Formula & Space group & Case & Functional & Remark & Result & lab value \\
\hline
Ba$_{2}$BN$_{2}$F & Pnma, #62 & for T = 300 K & r²SCAN & - & ρc_v 1.70 MJ/(m³ K) & - \\
Sc4IrAl12 & Im-3m & - & r²SCAN & - & Drude plasma frequency 3.42 eV; root-mean-square Fermi velocity 5.43 ×10⁵ m/s; bulk resistivity × electron mean free path 24.0 ×10⁻¹⁶ Ω m² & - \\
Zn$_{3}$In$_{2}$Ga$_{4}$ & Fmmm, #69 & - & r²SCAN & - & enthalpy of formation 0.12 eV/atom & - \\
Ti3P-type Ta$_{3}$Si & - & - & r²SCAN & - & enthalpy of formation -0.48 eV/atom & formation enthalpy = -154 kJ/mol (298 K) \\
Sr$_{2}$Pt$_{3}$GaGe$_{4}$ & P-4m2, #115 & - & r²SCAN & - & volume-normalized absorption cross section of a small nanosphere in water (400–700 nm) 25 μm²/μm³; volume-normalized absorption cross section of a small nanosphere in water (700–1350 nm) 5.9 μm²/μm³ & - \\
Cd5BeS3Te3 & Cm & - & GGA-PBEsol & - & m$_{h}$* (harmonic average over directions) 0.253 m_e & - \\
Ti$_{2}$SnO$_{6}$ & P-31m, #162 & V$_\text{O}$ & r2SCAN with HSE06 band edges & further charges may be stable & PL FWHM (300 K, hole capture, initial charge 0) 0.66 eV & - \\
bcc Li(110) deposited on monoclinic Ti$_{8}$Se$_{3}$(001) & - & - & r2SCAN+rVV10 & - & ideal work of separation (W$_{sep}$) 1.64 J/m^2; minimum interfacial distance 2.53 Å; contact potential difference Φ(film) − Φ(substrate) -0.514 eV & - \\
EuAuIn$_{4}$ & Cmcm, #63 & (001) face, half a layer of EuAuIn termination above In & r²SCAN & - & outward shift δz of outer Eu atoms with respect to mid-slab -0.51 Å; outward shift δz of outer Au atoms with respect to mid-slab -0.61 Å; outward shift δz of outer In atoms with respect to mid-slab -0.12 Å & - \\
NbPtZn & Immm, #71 & - & r²SCAN & - & electric field gradient V$_{zz}$ at Nb -2.09 ×10²¹ V/m²; magnitude of the Nb quadrupole coupling constant 16.2 MHz; highest ν$_{NQR}$(Nb) 2.56 MHz; electric field gradient V$_{zz}$ at Zn -2.77 ×10²¹ V/m²; EFG asymmetry parameter η at the Zn site 0.37 & - \\
DyCoSn & Pnma, #62 & 119Sn nuclear gamma resonance (NGR) spectrum & r²SCAN & - & Sn isomer shift relative to CaSnO$_{3}$ or SnO$_{2}$ 1.62 mm/s; electric quadrupole splitting at the tin nucleus -0.47 mm/s; electric field gradient V$_{zz}$ at Sn 5.30 ×10²¹ V/m²; EFG asymmetry parameter η at the Sn site 0.61 & - \\
AgAsSe$_{2}$ & P4mm, #99 & - & r²SCAN & - & plasmonic quality factor −ε$_{1}$/ε$_{2}$ at 633 nm 0.76; solar absorptivity of the opaque material 41 %; spectral width of the indefinite-permittivity range 0.99 eV; interband ε$_{2}$ averaged over 800–2500 nm 53 & - \\
CaMgGe & Pnma, #62 & - & HSE & - & clamped-ion dielectric permittivity ε(∞) 15.6; refractive index n 3.95; n$_{max}$ − n$_{min}$ 0.241; reflectance R (hν < E$_{g}$) 0.356; electronic polarizability α$_{e}$ 13.7 Å³ per formula unit & - \\
Cs3Ga3SbAs2H3 & R3 & - & GGA-PBEsol & doubtful & ε$_{∞}$ (isotropic average) 9.080; zero-frequency electronic refractive index (directional average) 3.013 & - \\
Bi$_{2}$SiTe$_{5}$ & R-3m, #166 & - & r2SCAN+rVV10 & - & formation energy ΔE$_{cp}$ relative to the most competing phases 147 meV/atom; cohesive energy E$_{c}$ 2.88 eV/atom & - \\
MgMo2O4 & Cm & - & r2SCAN+U shifted to the HSE06 gap & - & refractive index at 11° from [001] at a wavelength of 589 nm 2.34; real part of the refractive index for E ∥ b at 589 nm 2.38; refractive index at 589 nm for light polarized at 19° to a 2.47 & - \\
rhombohedral CdCl$_{2}$(0001) deposited on tetragonal Bi$_{2}$O$_{2}$Te(101) & - & - & r2SCAN+rVV10 & - & ideal work of separation (W$_{sep}$) 0.23 J/m^2; minimum interfacial distance 3.43 Å & - \\
SrHfGeO$_{5}$ & C2/c, #15 & n-type conduction & r2SCAN with spin–orbit coupling & - & 600 K Seebeck coefficient when doped to 1e+18 carriers per cubic centimeter -483 μV/K; 600 K Seebeck coefficient when doped to 1e+19 carriers per cubic centimeter -288 μV/K; 600 K Seebeck coefficient when doped to 1e+20 carriers per cubic centimeter -117 μV/K & - \\
Ba$_{4}$PdRe$_{2}$O$_{12}$ & C2/m, #12 & - & r²SCAN & - & energy above hull (E$_{hull}$) 0.0 meV/atom; cohesive energy E$_{c}$ 5.59 eV/atom; volumetric mass density 7.38 g cm⁻³; formation energy E$_{f}$ calculated with spin–orbit coupling (SOC) -2.355 eV/atom & - \\
LaPdCuAl$_{2}$ & P4/nmm, #129 & - & r²SCAN & - & worst-axis ρ$_{0λ}$ 27.5 ×10⁻¹⁶ Ω m² & - \\
Zn$_{4}$B$_{6}$O$_{12}$Te & I-43m, #217 & hole-type charge carriers & r2SCAN with spin–orbit coupling & - & 900 K Seebeck coefficient when doped to 1e+18 carriers per cubic centimeter 834 μV/K; 900 K Seebeck coefficient when doped to 1e+19 carriers per cubic centimeter 636 μV/K; 900 K Seebeck coefficient when doped to 1e+20 carriers per cubic centimeter 437 μV/K; 900 K Seebeck coefficient when doped to 1e+21 carriers per cubic centimeter 236 μV/K & - \\
PtTiF$_{6}$ & C2/m, #12 & - & r2SCAN with spin–orbit coupling & - & spin splitting of the valence band 0.00 meV; spin-splitting parameter α of the valence band 0.00 eV Å; conduction-band spin splitting Δ$_{c}$ 0.00 meV; conduction-band spin-splitting constant α 0.00 eV Å & - \\
SrLu$_{2}$O$_{4}$ & Pnma, #62 & - & r²SCAN & - & energy above hull (E$_{hull}$) 0.0 meV/atom; cohesive energy E$_{c}$ 6.75 eV/atom; volumetric mass density 8.56 g cm⁻³ & - \\
Ni$_{5}$RhGe$_{2}$ & Pbam, #55 & - & r²SCAN & - & J$_{s}$ 0.17 T; spin polarization ratio at the Fermi level -68 % & - \\